## CuMnGaS3 (P1), spins parallel
GGA-PBEsol results
largest spin moment on one atom: 4.131 μB

## rhombohedral Sn4Pt3 (R-3m)
r²SCAN results
shear modulus: 39.2 GPa
Young's modulus: 106 GPa
Poisson ratio: 0.36
density: 11.8 g/cm³
hydrostatic bulk modulus: 125 GPa
universal anisotropy index: 0.53

## monoclinic Cd2Si2AsP3 (C2)
r²SCAN results
remark: signs depend on the cell's orientation
Pockels coefficient (r63): -2.05 pm/V
Pockels coefficient (r22): -0.14 pm/V

## AgI(110) with a TiC(100) overlayer, fit 2
r2SCAN+rVV10 results
shortest distance across: 2.19 Å
interface dipole: -0.906 eV